With r2SCAN, we obtain for Mg6Pd2Bi (space group Immm) an energy above hull of 90 meV/atom, a cohesive energy of 2.66 eV/atom, a states at Fermi level of 0.36 per eV per atom, an unenhanced Sommerfeld coefficient of 7.65 mJ/(mol K²), a density of 4.92 g/cm³ and a formation energy with spin-orbit coupling of -0.346 eV/atom.
Calculations on Y3Ag4Ge4 (space group Immm) with r2SCAN yield an energy above hull of 14 meV/atom, a cohesive energy of 4.15 eV/atom, a states at Fermi level of 0.21 per eV per atom, an unenhanced Sommerfeld coefficient of 5.5 mJ/(mol K²) and a density of 7.42 g/cm³.
With PBEsol+DMFT, we obtain for FeRhSe2 (space group P-4m2) an electronic heat capacity coefficient γ of 5.516 mJ/(mol K²).
Calculations on AgRuF6 (space group P-31c) with r2SCAN yield an isochoric heat capacity (50 K) of 53.6 J/(mol K), an isochoric heat capacity (100 K) of 95.2 J/(mol K), an isochoric heat capacity (200 K) of 142.4 J/(mol K), an isochoric heat capacity (298 K) of 165.6 J/(mol K), an isochoric heat capacity (600 K) of 189.6 J/(mol K) and an isochoric heat capacity (1000 K) of 196.0 J/(mol K).
Calculations on Y2Co3Ru3Ni4 (space group P6/mmm) (2/2 superlattice) with PBEsol+DMFT yield an electronic heat capacity coefficient γ of 79.90 mJ/(mol K²).
With r2SCAN+rVV10, we obtain for Nb2VSe6 (space group P-1) an energy above hull of 32 meV/atom, a cohesive energy of 4.79 eV/atom, a states at Fermi level of 0.24 per eV per atom, an unenhanced Sommerfeld coefficient of 5.22 mJ/(mol K²) and a density of 5.75 g/cm³.
With PBEsol, we obtain for Mg6Ga2N (space group Fm-3m) a lowest optical phonon at the zone centre (negative if imaginary) of 79.92 cm⁻¹, a mean linear thermal expansion coefficient at 300 K of 19.50 10⁻⁶/K, a mean Grüneisen parameter at 300 K of 1.554, a heat capacity at constant pressure at 300 K of 209.97 J/(mol K) and an entropy at 298.15 K of 261.81 J/(mol K).
With r2SCAN, we obtain for Ca8Rh2Pt (space group Cm) an energy above hull of 74 meV/atom, a cohesive energy of 3.40 eV/atom, a states at Fermi level of 0.62 per eV per atom, an unenhanced Sommerfeld coefficient of 16.2 mJ/(mol K²), a density of 3.71 g/cm³ and a formation energy with spin-orbit coupling of -0.365 eV/atom.
With r2SCAN+rVV10, we obtain for glassy Si-Mg-Ca-O-N (cation ratio Si:Mg:Ca = 58:34:8, N/(N+O) = 0.24) (remark: a learned potential made the glass) a vibrational entropy at 300 K of 1.73 k_B per atom and a zero-point energy of 94.0 meV/atom.
With r2SCAN, we obtain for TiPd9Te2 (space group P4/mmm) an energy above hull of 84 meV/atom, a cohesive energy of 4.18 eV/atom, a states at Fermi level of 0.69 per eV per atom, an unenhanced Sommerfeld coefficient of 19.6 mJ/(mol K²), a density of 10.76 g/cm³ and a formation energy with spin-orbit coupling of -0.328 eV/atom.
Calculations on Y3RuSi2 (space group Pnma) with r2SCAN yield an energy above hull of 52 meV/atom, a cohesive energy of 5.42 eV/atom, a states at Fermi level of 0.51 per eV per atom, an unenhanced Sommerfeld coefficient of 7.26 mJ/(mol K²) and a density of 5.20 g/cm³.
Calculations on V3WRh8 (space group C2/m) with PBEsol+DMFT yield an electronic heat capacity coefficient γ of 32.27 mJ/(mol K²).
With PBEsol+DMFT, we obtain for Ti4Fe5Ga (space group P4/mmm) an electronic heat capacity coefficient γ of 9.59 mJ/(mol K²).
With r2SCAN, we obtain for CaMg2AsP (space group P3m1) a vibrational entropy (50 K) of 8.0 J/(mol K), a vibrational entropy (100 K) of 36.5 J/(mol K), a vibrational entropy (200 K) of 95.0 J/(mol K), a vibrational entropy (298 K) of 138.5 J/(mol K), a vibrational entropy (600 K) of 221.0 J/(mol K) and a vibrational entropy (1000 K) of 284.0 J/(mol K).
Calculations on TiVC (space group I-42d) with r2SCAN yield an energy above hull of 69 meV/atom, a cohesive energy of 6.28 eV/atom, a states at Fermi level of 0.44 per eV per atom, an unenhanced Sommerfeld coefficient of 3.15 mJ/(mol K²) and a density of 5.11 g/cm³.
With r2SCAN, we obtain for Au2NiAl (space group P4mm) an energy above hull of 62 meV/atom, a cohesive energy of 4.05 eV/atom, a states at Fermi level of 0.34 per eV per atom, an unenhanced Sommerfeld coefficient of 3.20 mJ/(mol K²), a density of 13.53 g/cm³ and a formation energy with spin-orbit coupling of -0.285 eV/atom.